First-principles data

At the r2SCAN+D3(BJ)-ATM level, Li2InGaO4 (lithium indium gallium oxide) in #82 shows a cell volume V of 186.1 Å³, a number of formula units Z of 2 and a volume per atom of 11.63 Å³.

At the PET-OMat-S (machine-learned potential) level, CoRhNi2Cu3 in P21/m shows a volume of the conventional unit cell (Z = 2) of 164.7 Å³ and a volume per atom of 11.77 Å³.

According to r2SCAN, Ti6Sn2C5 (titanium tin carbide) in #164 has a unit cell volume (Z = 1) of 165.6 Å³ and a volume per atom of 12.74 Å³.

According to r2SCAN, CrV2S4 (chromium vanadium sulfide) in #12 has a cell volume (Z = 2) of 229.5 Å³.